Simulation summary

DFT (r2SCAN) gives Nb<sub>3</sub>Al<sub>2</sub> in P4/mbm, #127 a compression modulus of 166 GPa.
hybrid DFT (HSE06) predicts that K<sub>3</sub>NaU<sub>2</sub>Te<sub>6</sub> in C2/m, #12 has a theoretical VBM–CBM gap of 1.9 eV.